[PBEsol] Nb3Pd (Cmmm): unit cell volume = 133.4 Å³, number of atoms in the cell = 8, volume per atom = 16.67 Å³
[MEAM (force field)] Co (Fm-3m): unit cell volume (4 atoms) = 44.23 Å³
[Stillinger-Weber (force field)] CdZn3Se4 (Cm): unit cell volume = 382.8 Å³, number of formula units Z = 2
[r2SCAN] Ga3Al5As8 (R3m): unit cell volume (hexagonal axes) = 1096 Å³, number of atoms in the cell = 48
[PET-OMat-S+D3(BJ) (machine-learned potential)] Sc2BiSbSe4Te2 (Cm): unit cell volume = 529.0 Å³, number of atoms in the cell = 20
[PBEsol] GdY3Cu2O8 (Amm2): unit cell volume = 340.9 Å³, number of formula units Z = 2, volume per atom = 12.17 Å³
[r²SCAN+U] SrFe2(PO4)2 (P21/c): unit cell volume = 641.7 Å³, number of formula units Z = 4, volume per atom = 12.34 Å³
[PET-OMat-S+D3(BJ) (machine-learned potential)] Mg5Zn3Se6Te2 (P1): unit cell volume (16 atoms) = 419.0 Å³
[HSE12s] SrPd2AsP3 (Imm2): unit cell volume (Z = 2) = 281.6 Å³
[Stillinger-Weber (force field)] Cd3SSeTe (Imm2): unit cell volume = 343.7 Å³, number of atoms in the cell = 12
[PBEsol] Hf3Mo3Sn2 (R32): unit cell volume (hexagonal axes) = 440.3 Å³, number of formula units Z = 3
[HSEsol] Mg18Cd5SnTe24 (P2): unit cell volume (48 atoms) = 1616 Å³
[PET-MAD-S 1.6 (machine-learned potential)] Ta3Ru3GeSi2 (P-62m): unit cell volume = 133.1 Å³, number of formula units Z = 1
[r2SCAN] PdPtSe2 (P42/m): unit cell volume (48 atoms) = 961.9 Å³
[r2SCAN] MgPd3Ni2 (P-3m1): unit cell volume (6 atoms) = 82.51 Å³, volume per atom = 13.75 Å³
[PBEsol] TiPtIn (P63/mmc): unit cell volume = 101.8 Å³, number of formula units Z = 2
[r2SCAN] Sc5Rh6Cu (Immm): unit cell volume (Z = 2) = 379.0 Å³, volume per atom = 15.79 Å³
[PET-OMat-S (machine-learned potential)] U3RuRh2Sn3 (P-6): unit cell volume (Z = 1) = 189.0 Å³
[MACE-MPA-0 (machine-learned potential)] BiVO3 (R3m): unit cell volume (hexagonal axes, 15 atoms) = 205.7 Å³
[SevenNet-0 (machine-learned potential)] MoNiCu (P-6m2): unit cell volume (Z = 1) = 38.45 Å³
[r2SCAN] Ba3SrNi2As2O12 (P-4m2): unit cell volume = 236.8 Å³, number of atoms in the cell = 20
[r²SCANh] Ag8Cu8AuAl15S32 (P-4): unit cell volume = 1268 Å³, number of formula units Z = 1
[r2SCAN] olivine-type NaGdGeO4: unit cell volume (Z = 4) = 398.4 Å³, volume per atom = 14.23 Å³
[MACE-MPA-0+D3(BJ) (machine-learned potential)] GaSc3N4 (Cmmm): unit cell volume = 172.4 Å³, number of formula units Z = 2